Simulation summary

1. Ag$_2$MgSiSe$_4$ (I$\bar{4}$2m): AMSET without the carriers' screening of phonons (r2SCAN's bands fitted to HSE06's, with spin-orbit coupling) polar optical phonon (POP) fraction of intrinsic electron scattering at 600 K 92 %, AMSET n-type PF_best/PF_worst at 600 K and the optimal doping for the best axis 1.1, AMSET-calculated best-axis power factor (PF) at 600 K, maximized over electron concentration 4.9 μW/(cm K²), electron conductivity σ$_n$ at 600 K (10¹⁹ electrons/cm³, AMSET) 133 S/cm, electron drift mobility μ computed using AMSET at a carrier density of 10¹⁹ cm⁻³ and 600 K 83 cm²/Vs